Calculated properties

We ran DFT-r2SCAN on Y2PdZn (P4/mmm, tetragonal) and found that its unit cell volume is 87.72 Å³ and its number of formula units Z is 1. When V3P (Pm-3n, cubic) is calculated with DFT-r2SCAN, the volume of the conventional unit cell (Z = 2) is 97.28 Å³ and the volume per atom is 12.16 Å³. When Hg4Ti6Ta4O25 (P2) is calculated with r2SCAN+U, the volume of the unit cell is 482.8 Å³ and the number of formula units Z is 1. We ran DFT-r2SCAN on NaNbN2 (R-3m, rhombohedral) and found that its cell volume (hexagonal axes) is 142.9 Å³ and its number of atoms in the cell is 12. When Bi5Ga3Cl12 (R-3c, rhombohedral) is calculated with r2SCAN+rVV10, the volume of the unit cell (hexagonal axes, 120 atoms) is 3581 Å³. When MgTl2Se4 (P-42m) is calculated with DFT-r2SCAN, the unit cell volume (7 atoms) is 208.2 Å³. We ran PET-MAD-S 1.6 (machine-learned potential) on Ga5AsSb4 (R3m, rhombohedral) and found that its volume of the conventional unit cell (hexagonal axes) is 830.7 Å³ and its number of formula units Z is 3. We ran DFT-r2SCAN on Li4Mn2As3 (Imm2) and found that its cell volume V is 326.9 Å³, its number of atoms in the cell is 18 and its volume per atom is 18.16 Å³.